DFT results

At the r²SCAN level, SrVOF5 in Pbcm shows a strontium electric field gradient (Vzz) of -8.80 ×10²¹ V/m², an EFG asymmetry parameter η at the Sr site of 0.05, an abs(CQ) for Sr of 64.9 MHz, a max. NQR freq. (Sr) of 10.8 MHz, a vanadium electric field gradient (Vzz) of -6.89 ×10²¹ V/m² and an EFG asymmetry parameter η at the V site of 0.08. According to r²SCAN, Co4 Mn1 in I4/m has a manganese electric field gradient (Vzz) of -0.05 ×10²¹ V/m², an EFG asymmetry parameter η at the Mn site of 0.00, an abs(CQ) for Mn of 0.429 MHz, a max. NQR freq. (Mn) of 0.129 MHz, a cobalt electric field gradient (Vzz) of 2.44 ×10²¹ V/m² and an EFG asymmetry parameter η at the Co site of 0.69. According to r²SCAN, Ga1 Hf1 Ir1 Sc1 in P4mm has a scandium electric field gradient (Vzz) of -0.72 ×10²¹ V/m², an EFG asymmetry parameter η at the Sc site of 0.00, an abs(CQ) for Sc of 3.82 MHz, a max. NQR freq. (Sc) of 0.818 MHz and an EFG asymmetry parameter η at the Hf site of 0.00. At the r²SCAN level, O12 Sc6 Te1 in R-3 shows a scandium electric field gradient (Vzz) of -5.31 ×10²¹ V/m², an EFG asymmetry parameter η at the Sc site of 0.40, an abs(CQ) for Sc of 28.2 MHz, a max. NQR freq. (Sc) of 5.95 MHz, a tellurium electric field gradient (Vzz) of 2.24 ×10²¹ V/m² and an EFG asymmetry parameter η at the Te site of 0.00.